Simulation summary

formula, space group, case, functional, remark, result
SrPdPb, Pnma, (210) surface, r2SCAN, -, workfunction 3.17 eV
1T-VTe2, -, (0001) in-plane biaxial strain of -1.5%, MS0, -, electronic DOS in a window of about ±0.2 eV centered on the Fermi energy 0.456 states/eV per atom; average band velocity magnitude at E_F 3.216 10⁵ m/s; spin polarization near E_F 61.10 %; maximum local spin moment 1.510 μB
GaN with an amorphous InPrO3 overlayer, -, -, r2SCAN with hybrid band edges, a learned potential made the glass; this method failed a lab check: barrier for electrons; 4f levels left out, electron injection barrier -0.337 eV
ordered ZnSn0.5Si0.5P2, I-4, native Zn interstitial (Zn_i), "r2SCAN, against HSE06's band edges", -, donor ionization energy 0.65 eV; depth ΔE of the deepest defect level from the closer of E_c and E_v 0.65 eV
DyAl3Cl12, P3112, "O on the Cl site (O_Cl), Wyck. 6c, x/a = 0.28, y/b = 0.13, z/c = 0.38", r2SCAN+rVV10 with HSE06 band edges, -, unpaired-spin count for q = +1 0.00; unpaired-spin count for q = 0 1; unpaired-spin count for q = -1 0.00
MnZrNbO6, P42nm, -, r2SCAN+U, -, density of states effective mass for electrons 17 m₀; N_c at room temperature 1.7e+21 per cm³; separation between the lowest conduction band and the next one of the same spin 0.00 eV; effective mass of a hole (m*_h) 5.1 m₀; DOS effective mass m*_DOS (holes) 9.4 m₀; effective density of states in the valence band at room temperature 7.2e+20 per cm³
YMgSb, I4/mmm, -, r2SCAN+rVV10, -, ΔH_f -0.87 eV atom⁻¹
Mg3ZnSi2O8, R-3m, -, HSE06, -, calculated energy gap 5.74 eV
Sr3ScP3, P21/c, "antisite Sc on the Sr sublattice (Sc_Sr), 4e site, x = 0.31, y = 0.74, z = 0.79, in the growth limit that most favours the defect", r2SCAN+rVV10 with HSE06 band edges, further charges may be stable, formation energy ΔE_f with the Fermi level at the center of the bandgap 0.64 eV
Cu5Zn, C2/m, -, r2SCAN, -, real part of the dielectric function at 633 nm -13; dielectric loss factor ε″ at 633 nm wavelength 4.9
ordered Hg0.2Cd0.8S, R3m, -, "HSE06, with r2SCAN's spin-orbit correction", -, calculated band-gap energy (E_g) in the PV cell 1.55 eV
IrSiTe, P21/c, -, r2SCAN + spin-orbit coupling, "The undoped crystal's own electrons and holes change the coefficient by 10 μV/K or more up to 10¹⁸ per cm³ at 900 K, and the second set's often at heavier doping and lower temperature too. Those values hang on the gap, and on giving electrons and holes the same relaxation time. r2SCAN usually makes a gap too narrow. HSE06 gives these bands a gap of 1.51 eV", number density of carriers of each sign without doping at 600 K 3.3e+15 per cm³; number density of carriers of each sign without doping at 900 K 3.2e+17 per cm³
SrIr3Zn2, P6/mmm, -, r2SCAN, -, ρλ along the worst axis 14.5 ×10⁻¹⁶ Ω m²; transport spin polarisation 17 %
Fe5Rh8Si3, Pm-3m, "double counting: fixed, bands: r2scan, kelvin: 600", r2SCAN+DMFT at 600 K with a fixed double counting, -, "magnetic-ion character at the poorer band edge in DMFT, set to 0 if gapless or if a wide band determines the gap 0.00 %; average long-lived magnetic moment of the Fe atoms from DMFT 2.82 μB"
amorphous Si65Al27Y8 oxide, -, -, a learned potential, -, mass density ρ_m 2.542 g/cm3; number density (ρ_N) 69.906 atoms/nm³; average coordination number of the cations 4.231
MnPS3, P21/c, -, r2SCAN, -, ΔH_f -0.63 eV atom⁻¹